First-principles data

compound & symmetry & method & result \\
\hline
Al4 As3 P1 & Pmm2 & GFN1-xTB (tight binding) & unit cell volume 172.4 Å³; number of formula units Z 1; volume per atom 21.55 Å³ \\
In4SbTe3 & Pm-3m & r²SCAN+rVV10 & unit cell volume (Z = 1) 232.1 Å³; volume per atom 29.01 Å³ \\
Mg1 Pb2 S2 Se1 & I4/mmm & DFT (r2SCAN) & unit cell volume 298.8 Å³; number of formula units Z 2; volume per atom 24.90 Å³ \\
Ba2 Mo1 O4 & I4/mmm & DFT (r2SCAN) & unit cell volume 219.7 Å³; number of atoms in the cell 14 \\
Ir1 Pt3 Si4 Sr2 & P$\bar{4}$m2 & DFT (r2SCAN) & unit cell volume (Z = 1) 179.6 Å³ \\
Nb1 Ru12 Ta3 & Im$\bar{3}$m & DFT (PBEsol) & unit cell volume 457.7 Å³; number of formula units Z 2 \\
Hf1 S2 Te2 Zr1 & Pm & PBE+D3(BJ) & unit cell volume 156.9 Å³; number of atoms in the cell 6; volume per atom 26.15 Å³ \\
HfGeO4 & P-421m & DFT (r2SCAN) & unit cell volume (12 atoms) 130.2 Å³ \\
Hf1 O8 Ti2 Zr1 & Pmm2 & MACE-MPA-0+D3(BJ) (machine-learned potential) & unit cell volume 127.5 Å³; number of formula units Z 1; volume per atom 10.63 Å³ \\
Mg3 S2 Se1 & Cm & DFT (PBEsol) & unit cell volume 568.4 Å³; number of atoms in the cell 24 \\
Cu1 F6 Nb1 & P$\bar{3}$1c & DFT (r2SCAN) & unit cell volume (16 atoms) 212.8 Å³ \\
Cd2 Mg3 Se5 & I$\bar{4}$m2 & SCAN & unit cell volume 541.4 Å³; number of formula units Z 2 \\